DFT-LDA run on BiMoTi₄ in C2/m finished: density of states within about 0.2 eV of the Fermi level = 0.729 states/eV per atom